Calculated properties

* Hf2PdAl3 [P63/mmc]: DFT-r2SCAN net moment per formula unit 1.29 μB